Formula, Symmetry, Theory, Result
LiPbYCl6, "P-31c, no. 163", r²SCAN+rVV10, hole mass (in the ab plane) 0.94 m_e; hole mass (along c) 0.82 m_e
potassium tritelluride, "Pnma, no. 62", r²SCAN+rVV10, hole mass (along a) 1.0 m_e; hole mass (along c) 1.1 m_e; hole mass (along b) 4.4 m_e
ytterbium arsenate, "I41/amd, no. 141", r2SCAN, hole mass (in the ab plane) 20 m_e; hole mass (along c) 9.1 m_e
Na2CrCl6, P21/c, r²SCAN+U, hole mass (at 16° from the normal to the ab plane) 3.6 m_e; hole mass (along b) 7.1 m_e; hole mass (at 16° from a) 20 m_e
KTl2BSe3, "P21/m, no. 11", r²SCAN+rVV10, hole mass (at 11° from [10−1]) 0.28 m_e; hole mass (along b) 0.65 m_e; hole mass (at 23° from [101]) 3.0 m_e
BaMgZn2F8, "P-1, no. 2", r2SCAN, hole mass (at 10° from [110]) 1.8 m_e; hole mass (at 12° from [1−1−1]) 4.9 m_e; hole mass (at 6° from [1−11]) 48 m_e
Tl2Sn(BO3)2, "R-3m, no. 166", r²SCAN+rVV10, hole mass (in the ab plane) 1.4 m_e
BaNbF7, "P21/m, no. 11", r2SCAN, hole mass (along b) 5.5 m_e; hole mass (at 10° from [10−1]) 11 m_e; hole mass (at 9° from [101]) 15 m_e
SiP2O7, P63/m, r2SCAN, hole mass (in the ab plane) 5.0 m_e; hole mass (along c) 1.5 m_e
KAgMnBr6, "P312, no. 149", r²SCAN+U+rVV10, hole mass (in the ab plane) 5.3 m_e
Rb5IO6, "C2/m, no. 12", r2SCAN, hole mass (at 5° from [101]) 5.4 m_e; hole mass (at 8° from [10−1]) 11 m_e; hole mass (along b) 23 m_e
C7H8O3S, "P212121, no. 19", r²SCAN+rVV10, hole mass (along a) 2.2 m_e; hole mass (along b) 11 m_e; hole mass (along c) 40 m_e
C32H30N4O4, "P-1, no. 2", r²SCAN+rVV10, hole mass (at 6° from a) 15 m_e
Sr2O(OH)2, P-3m1, r²SCAN+rVV10, hole mass (in the ab plane) 3.6 m_e; hole mass (along c) 47 m_e
C6H14Ge3N2O6, "P21212, no. 18", r²SCAN+rVV10, hole mass (along a) 6.0 m_e; hole mass (along b) 6.9 m_e
Rb3YU2Te6, "C2/m, no. 12", r²SCAN+rVV10, hole mass (along a) 5.0 m_e; hole mass (along b) 5.1 m_e
lithium selenate, "R-3, no. 148", r2SCAN, hole mass (in the ab plane) 7.8 m_e; hole mass (along c) 9.9 m_e
PbSeBr6, "R-3, no. 148", r²SCAN+rVV10, hole mass (in the ab plane) 0.40 m_e; hole mass (along c) 0.34 m_e
Rb2BaCdSb2, "Pmc21, no. 26", r²SCAN+rVV10, hole mass (along a) 0.56 m_e; hole mass (along c) 0.65 m_e; hole mass (along b) 11 m_e
LiTlFeCl5, "C2/c, no. 15", r²SCAN+U+rVV10, hole mass (along b) 3.6 m_e; hole mass (at 10° from [101]) 5.0 m_e; hole mass (at 8° from [10−1]) 12 m_e
MgMnGe2O6, "C2/c, no. 15", r²SCAN+U, hole mass (at 24° from the normal to the ab plane) 7.8 m_e; hole mass (along b) 15 m_e; hole mass (along [10−1]) 19 m_e
Ac2Cu2O5, C2/m, r2SCAN, hole mass (along b) 0.39 m_e; hole mass (at 15° from a) 13 m_e; hole mass (at 15° from the normal to the ab plane) 42 m_e
thallium tetrafluoroborate, "Pnma, no. 62", r2SCAN, hole mass (along a) 2.1 m_e; hole mass (along c) 5.2 m_e; hole mass (along b) 12 m_e
Ge3(PO4)F3, "R3, no. 146", r2SCAN, hole mass (in the ab plane) 2.9 m_e; hole mass (along c) 2.8 m_e